Simulation summary

Crystal & Symmetry & Functional & Remark & p-type doping limit above the VBM [eV] & Depth of the n-type pinning level below E_C [eV] \\
\hline
CuInW2O8 & C2/c & r2SCAN with HSE06 band edges & only lower bounds & 0.15 & 0.93 \\